DFT results

Q: What does r²SCAN+rVV10 give for Am<sub>3</sub>N<sub>2</sub> (P-3m1)?
A: The closest Am–N contact distance is 2.42 angstrom.

Task: estimate the r²SCAN+rVV10 result for Cu<sub>3</sub>MoCl<sub>9</sub> (Cc).
Answer: closest Cu–Cl contact distance 2.15 angstrom and closest Mo–Cl contact distance 2.27 angstrom

Task: estimate the r2SCAN result for Hf<sub>4</sub>Ta<sub>2</sub>Al<sub>3</sub>C<sub>3</sub> (C2/c).
Answer: closest Ta–C contact distance 2.17 angstrom, closest Hf–C contact distance 2.26 angstrom and closest Ta–Al contact distance 2.89 angstrom

Task: estimate the r2SCAN result for TaVCo (Amm2).
Answer: closest V–Co contact distance 2.34 angstrom, shortest V–V distance 2.40 angstrom and closest Ta–Co contact distance 2.77 angstrom

Q: What does r2SCAN give for Ta<sub>3</sub>Ni<sub>4</sub>Si<sub>4</sub> (Immm)?
A: The closest Ni–Si contact distance is 2.24 angstrom and the closest Ta–Si contact distance is 2.64 angstrom.

Task: estimate the r2SCAN result for CoZnSb (F-43m).
Answer: closest Co–Sb contact distance 2.53 angstrom and closest Co–Zn contact distance 2.53 angstrom

Q: What does r²SCAN+rVV10 give for Rb<sub>4</sub>OTe (Cmcm)?
A: The closest Rb–O contact distance is 2.54 angstrom and the closest Rb–Te contact distance is 3.69 angstrom.

Task: estimate the r²SCAN+rVV10 result for AgBSe<sub>2</sub> (Cm).
Answer: closest B–Se contact distance 1.95 angstrom and closest Ag–B contact distance 2.59 angstrom

Task: estimate the r2SCAN result for La<sub>5</sub>Ir<sub>19</sub>P<sub>12</sub> (P-62m).
Answer: closest Ir–P contact distance 2.24 angstrom and closest La–P contact distance 3.02 angstrom